Q: What does PBE give for ZnTe in P-43m?
A: The unit-cell volume is 235.8 Å³ and the number of atoms in the cell is 8.

Task: estimate the PBEsol result for Y₅Sc₃As₄P₄ in No. 12.
Answer: unit-cell volume (Z = 2) 685.5 Å³ and volume per atom 21.42 Å³

Task: estimate the SCAN result for delafossite CuAlO₂ in No. 166.
Answer: unit-cell volume (hexagonal axes, Z = 3) 118.1 Å³

Task: estimate the PBEsol result for ScPd₆Bi in No. 123.
Answer: unit-cell volume 128.2 Å³ and number of atoms in the cell 8

Q: What does LDA give for W₂MoSi₅Ge in No. 5?
A: The unit-cell volume (18 atoms) is 239.5 Å³.

Task: estimate the WC result for Sc2BiO2 in I4/mmm.
Answer: unit-cell volume (10 atoms) 168.6 Å³

Task: estimate the r2SCAN result for Ti2TaTl in Fm-3m.
Answer: unit-cell volume (16 atoms) 291.5 Å³

Q: What does r²SCAN+rVV10 give for CsInBr₃ in No. 14?
A: The unit-cell volume (20 atoms) is 738.0 Å³.

Q: What does HSE06 give for YCu₂Sn in No. 225?
A: The unit-cell volume (Z = 4) is 290.0 Å³.

Q: What does PBEsol give for CdSnCuO₃ in No. 25?
A: The unit-cell volume is 207.3 Å³ and the number of atoms in the cell is 12.

Task: estimate the r²SCAN+D3(BJ) result for V₂S₅ in No. 11.
Answer: unit-cell volume 280.7 Å³, number of formula units Z 2 and volume per atom 20.05 Å³

Task: estimate the r2SCAN result for ZrCuGa in No. 216.
Answer: unit-cell volume (12 atoms) 211.3 Å³

Task: estimate the r2SCAN result for Ba₂In₅Ga₃ in No. 115.
Answer: unit-cell volume (10 atoms) 272.1 Å³

Q: What does MACE-MPA-0 (machine-learned potential) give for Hf₃V₂N₅ in No. 71?
A: The unit-cell volume is 216.1 Å³ and the number of formula units Z is 2.

Q: What does LDA give for Mg₂Zn₅S₆Se in No. 160?
A: The unit-cell volume (hexagonal axes) is 843.8 Å³ and the number of atoms in the cell is 42.

Q: What does HISS give for Na₂GeBrCl₃ in No. 38?
A: The unit-cell volume (Z = 2) is 370.5 Å³.

Task: estimate the r2SCAN result for SiSe₂ in No. 122.
Answer: unit-cell volume (12 atoms) 317.1 Å³

Q: What does r2SCAN give for Sr₂Ti₂Bi₂OF₂ in No. 139?
A: The unit-cell volume is 365.5 Å³, the number of atoms in the cell is 18 and the volume per atom is 20.30 Å³.

Task: estimate the PET-OMat-S (machine-learned potential) result for Co₄Pt₃Mn₂ in No. 12.
Answer: unit-cell volume 237.4 Å³ and number of atoms in the cell 18

Q: What does r2SCAN give for MgGeN₂ in No. 166?
A: The unit-cell volume (hexagonal axes) is 166.1 Å³ and the number of formula units Z is 3.

Q: What does PBEsol give for Ti3HfAl2C2 in P3m1?
A: The unit-cell volume is 114.5 Å³, the number of formula units Z is 1 and the volume per atom is 14.31 Å³.

Q: What does HISS give for Ca4Zn2Al in R-3m?
A: The unit-cell volume (hexagonal axes, Z = 3) is 613.3 Å³ and the volume per atom is 29.20 Å³.

Q: What does AM05 give for ScInAl₂N₄ in No. 123?
A: The unit-cell volume is 82.58 Å³, the number of formula units Z is 1 and the volume per atom is 10.32 Å³.

Task: estimate the HSE06 result for Zr₂Ag₂InSn₃ in No. 69.
Answer: unit-cell volume 677.0 Å³ and number of formula units Z 4

Q: What does PBEsol give for In₃Ga₃NPSb₄ in No. 25?
A: The unit-cell volume is 314.0 Å³, the number of formula units Z is 1 and the volume per atom is 26.16 Å³.

Q: What does r²SCAN+D3(BJ)-ATM give for Sr₂ScTaO₆ in No. 148?
A: The unit-cell volume (hexagonal axes) is 390.9 Å³ and the number of formula units Z is 3.

Q: What does PBEsol give for Cd₂SO in No. 115?
A: The unit-cell volume is 79.55 Å³ and the number of formula units Z is 1.

Q: What does MACE-MPA-0 (machine-learned potential) give for CoPdNi in No. 44?
A: The unit-cell volume (6 atoms) is 75.83 Å³.

Task: estimate the PET-OMat-S (machine-learned potential) result for Na₂MgCl₂Br₂ in No. 65.
Answer: unit-cell volume 376.3 Å³ and number of atoms in the cell 14

Task: estimate the AM05 result for Mg₃ZnO₄ in No. 221.
Answer: unit-cell volume 76.81 Å³ and number of atoms in the cell 8

Q: What does MACE-MPA-0+D3(BJ) (machine-learned potential) give for Bi2TeO6 in Cmce?
A: The unit-cell volume is 496.3 Å³ and the number of formula units Z is 4.

Task: estimate the r2SCAN result for NaTlS₂O₆ in No. 160.
Answer: unit-cell volume (hexagonal axes, 30 atoms) 498.0 Å³